First-principles data

compound, symmetry, theory, volume of the conventional unit cell (16 atoms) [Å³], volume per atom [Å³]
YMgPt4Si2, No. 38, DFT (r2SCAN), 264.5, 16.53